compound & symmetry & theory & nearest neighbours (Np–O) [Å] & nearest neighbours (Rb–O) [Å] \\
\hline
RbNpO$_3$ & Pm-3m, No. 221 & r2SCAN & 2.15 & 3.05 \\